DFT results

Crystal & Space group & Method & ΔH$_{f}$ [eV atom⁻¹] \\
\hline
rhombohedral Pd$_{4}$HgO$_{8}$ & R$\bar{3}$m & SevenNet-l3i5 (machine-learned potential) & -0.27 \\